DFT results

| formula | theory | conduction band offset E_c(Ge) − E_c(Si0.65625Ge0.34375) [eV] | valence band offset E_v(Si0.65625Ge0.34375) − E_v(Ge) [eV] | calculated bandgap of Si0.65625Ge0.34375 [eV] | calculated bandgap of Ge [eV] |
|---|---|---|---|---|---|
| Si0.65625Ge0.34375/Ge on Ge0.90625Sn0.09375(001) | HSE06 + spin-orbit coupling | 0.478 | -0.310 | 0.337 | 0.506 |